DFT results

With PET-OMat-S (machine-learned potential), we obtain for Zr6RuSe2 (space group P-62m) a volume of the conventional unit cell (Z = 1) of 180.2 Å³.

With DFT-r2SCAN, we obtain for ordered Ca$_2$N$_2$Se$_{0.5}$S$_{0.5}$ (space group C2, #5) a cell volume (20 atoms) of 361.0 Å³.

With SevenNet-0+D3(BJ) (machine-learned potential), we obtain for 4H-ZnS (space group P63mc) a unit cell volume of 156.2 Å³ and a number of atoms in the cell of 8.

With DFT-r2SCAN, we obtain for InAlN2 (space group R-3m) a conventional cell volume (hexagonal axes) of 125.3 Å³ and a number of formula units Z of 3.

Calculations on Ti$_3$Ag (space group Pm$\bar{3}$m, #221) with DFT-PBEsol yield a cell volume of 65.56 Å³ and a number of atoms in the cell of 4.

Calculations on TiSiC$_2$ (space group P$\bar{6}$m2, #187) with r2SCAN+rVV10 yield a cell volume of 45.87 Å³ and a number of formula units Z of 1.

Calculations on cubic BaSO$_4$ with DFT-PBE yield a unit cell volume (Z = 4) of 403.7 Å³.

Calculations on Ni9O10 (space group P-1) with r2SCAN+U+rVV10 yield a volume of the conventional unit cell of 176.9 Å³, a number of formula units Z of 1 and a volume per atom of 9.310 Å³.

With DFT-r2SCAN, we obtain for CdHg2ZnS4 (space group P1) a unit cell volume of 386.2 Å³ and a number of formula units Z of 2.

With DFT-r2SCAN, we obtain for W6AgSe8 (space group R-3) a unit-cell volume (hexagonal axes) of 950.5 Å³, a number of atoms in the cell of 45 and a volume per atom of 21.12 Å³.

With DFT-r2SCAN, we obtain for Ta14WMo (space group P4/mmm) a unit cell volume of 283.4 Å³ and a number of formula units Z of 1.

With DFT-HSE06, we obtain for ordered Ga$_{0.5}$Al$_{0.25}$In$_{0.25}$As$_{0.75}$Sb$_{0.25}$ (space group Cm, #8) a unit cell volume (16 atoms) of 411.0 Å³ and a volume per atom of 25.69 Å³.

With B3LYP, we obtain for MgCd$_2$Zn$_3$Te$_6$ (space group P3m1, #156) a unit cell volume (12 atoms) of 401.1 Å³.

Calculations on Fe$_2$Si$_2$O$_5$(OH)$_4$ (space group P1, #1) with r2SCAN+U yield a conventional cell volume (Z = 1) of 174.9 Å³.

Calculations on Co$_2$NiPd (space group P4/nmm, #129) with DFT-PBEsol yield a unit-cell volume of 92.25 Å³ and a number of formula units Z of 2.

Calculations on MnFe$_2$O$_4$ (space group Imma, #74) with r2SCAN+U yield a volume of the conventional unit cell (28 atoms) of 306.9 Å³ and a volume per atom of 10.96 Å³.